| crystal | space group | theory | unit cell volume [Å³] | number of atoms in the cell | volume per atom [Å³] |
|---|---|---|---|---|---|
| monoclinic SrPt2InSb | P2_1/m | r2SCAN | 231.9 | 10 | 23.19 |